## Mg2Pt9Ir in P4/mmm
r²SCAN+rVV10 results
cell volume per atom: 15.0 Å^3/atom

## C14H14Cl2N4Zn in P2_1, no. 4, chlorine-site vacancy, 2a site at x = 0.08, y = 0.18, z = 0.37, in equilibrium with the competing phases the host would decompose into
r²SCAN+rVV10 with HSE06 band edges results
defect formation energy at the valence band maximum (q = +1): -1.67 eV
defect formation energy at the valence band maximum (q = 0): 1.64 eV
defect formation energy at the valence band maximum (q = -1): 5.76 eV

## Pd2Br5Cl in Amm2
HSE06 results
maximum magnitude of the atomic-sphere moment μ(Pd): 0.57 μB
maximum magnitude of the atomic-sphere moment μ(Br): 0.12 μB
maximum magnitude of the atomic-sphere moment μ(Cl): 0.12 μB

## Sr2YGaCr2O7 in Ima2, no. 46
HSE06 results
computed band gap: 2.77 eV

## C12H8O3S in P-1, no. 2
r²SCAN+rVV10 results
electron occupation of the 3p subshell per sulfur atom: 1.7
centroid of the occupied S 3p PDOS (E_VBM = 0): -7.19 eV

## Rb3GdF6 in C2, no. 5
r2SCAN results
electron occupation of the 4p subshell per rubidium atom: 6.0
centroid of the occupied Rb 4p PDOS (E_VBM = 0): -7.59 eV
electron occupation of the 5d subshell per gadolinium atom: 1.0
centroid of the occupied Gd 5d PDOS (E_VBM = 0): -1.92 eV
electron occupation of the 4f subshell per gadolinium atom: 7.1
centroid of the occupied Gd 4f PDOS (E_VBM = 0): -0.63 eV

## (NH4)2CrF5·6H2O in P-3c1, no. 165
r²SCAN+U+rVV10 results
E_hull: 4 meV/atom
crystal density: 1.81 g cm⁻³
expt.: (NH4)2CrF5(H2O)6 (C2/c): density 1.7 g/cm³ (single crystal)

## rhombohedral Al4C3 in R-3m, no. 166
G₀W₀@r²SCAN results
computed minimum direct band gap (G0W0+SOC): 3.12 eV
computed minimum direct gap minus fundamental gap from G0W0 with spin-orbit coupling: 0.72 eV